{"formula": "Ni3HfO5", "sg": "P21/c, no. 14", "xc": "r2SCAN+U", "unit cell volume [Å³]": 763.9, "number of formula units Z": 8}
{"formula": "Cd5S2Se2Te", "sg": "I-4m2", "xc": "PBEsol", "unit cell volume [Å³]": 559.1, "number of formula units Z": 2}
{"formula": "HfTi2VSi4", "sg": "Pmm2, no. 25", "xc": "PBEsol", "unit cell volume (Z = 1) [Å³]": 118.6}
{"formula": "Ga2ScN3", "sg": "P63mc, no. 186", "xc": "CHGNet 0.3.0+D3(BJ) (machine-learned potential)", "unit cell volume [Å³]": 148.3, "number of formula units Z": 2}
{"formula": "RaTeO4", "sg": "Pbcn, no. 60", "xc": "r2SCAN", "unit cell volume [Å³]": 433.7, "number of atoms in the cell": 24, "volume per atom [Å³]": 18.07}
{"formula": "Nd2GeO5", "sg": "P21/c, no. 14", "xc": "r2SCAN", "unit cell volume [Å³]": 464.6, "number of atoms in the cell": 32}
{"formula": "CaNi(SO4)2", "sg": "C2/m, no. 12", "xc": "r2SCAN+U", "unit cell volume [Å³]": 290.9, "number of atoms in the cell": 24}
{"formula": "Pb3CdSe3Te", "sg": "R3m, no. 160", "xc": "optB88-vdW", "unit cell volume (hexagonal axes) [Å³]": 723.6, "number of atoms in the cell": 24}
{"formula": "PtPdPb", "sg": "C2/m", "xc": "HSE06", "unit cell volume [Å³]": 218.3, "number of formula units Z": 4}
{"formula": "RbAuS", "sg": "Cmcm, no. 63", "xc": "LDA", "unit cell volume (12 atoms) [Å³]": 326.3}
{"formula": "HfTiO4", "sg": "P-4m2, no. 115", "xc": "SevenNet-l3i5 (machine-learned potential)", "unit cell volume (6 atoms) [Å³]": 64.03}
{"formula": "IrCo4Ag3", "sg": "P3m1", "xc": "PET-OMat-S (machine-learned potential)", "unit cell volume [Å³]": 111.9, "number of atoms in the cell": 8}
{"formula": "HgMg3STe3", "sg": "Amm2, no. 38", "xc": "PBEsol", "unit cell volume [Å³]": 493.2, "number of formula units Z": 2, "volume per atom [Å³]": 30.82}
{"formula": "hcp Tm", "xc": "r2SCAN+rVV10", "unit cell volume (2 atoms) [Å³]": 60.50}
{"formula": "MnFeGa", "sg": "Pnma, no. 62", "xc": "HSE06", "remark": "doubtful", "unit cell volume (12 atoms) [Å³]": 172.2}
{"formula": "fluorite-type PtAl2", "sg": "Fm-3m", "xc": "HSE12s", "unit cell volume [Å³]": 204.9, "number of formula units Z": 4, "volume per atom [Å³]": 17.08}